When tetragonal Cu6SrSi2 (#123) is calculated with r2SCAN meta-GGA, the volume of the unit cell is 132.4 Å³ and the number of atoms in the cell is 9.